## AuZn [Pmma, no. 51]
BEEF-vdW results
calculated band gap: 0.0 eV
expt.: AuZn (CsCl type, Pm-3m): band gap = 0 eV (a metal, no gap)

## CdZn2S3 [Cc, no. 9], Li atom occupying a Cd lattice site
r²SCAN with HSE06 band edges results
transition level above valence band (+1/-1): 0.24 eV
transition level below conduction band (+1/-1): 2.58 eV

## BaZnAl [Cmcm, no. 63]
r²SCAN+rVV10 results
interband ε2 (0.5 eV): 48
interband ε2 (0.75 eV): 23
interband ε2 (1 eV): 16
interband ε2 (1.25 eV): 13
interband ε2 (1.5 eV): 18
interband ε2 (2 eV): 12

## SrHgSn [P6_3mc, no. 186]
PBEsol+SOC results
plasma energy: 1.6 eV
root mean square Fermi speed: 0.46 ×10⁶ m/s
coupling weighted logarithmic mean phonon energy: 7.9 meV
coupling weighted root mean square phonon energy: 10 meV
lambda times mean square phonon energy: 18 meV²
phonon energy below which half of lambda lies: 8.0 meV